Task: estimate the PBEsol+DMFT result for Ta5Cr [P4/mmm].
Answer: linear specific heat coefficient γ 20.220 mJ/(mol K²)

Q: What does PBEsol+DMFT give for TiWAl10 [P312]?
A: The linear specific heat coefficient γ is 16.10 mJ/(mol K²).